| crystal | symmetry | theory | result |
|---|---|---|---|
| Al2Ga4P4S3 | Cmc2_1 | r²SCANh | total magnetic moment 0.00 μB/formula unit |
| CsReO4 (caesium perrhenate) | P2_13 | PBE0 | magnetic moment per formula unit 0.00 μB |
| Al4Ga3Ag2TlS12 | P2_1 | DFT (r2SCAN) | magnetic moment 0.00 μB per formula unit |
| GeTaO4 | P2_1/m | DFT (r2SCAN) | net magnetic moment 0.00 μB/formula unit |